First-principles data

orthorhombic SrZrO₃ in Imma
functional: r2SCAN
electronic contribution to the dielectric constant from r2SCAN: 4.24

cubic RaZrO₃ in Pm-3m
functional: r2SCAN
electronic contribution to the dielectric constant from r2SCAN: 4.56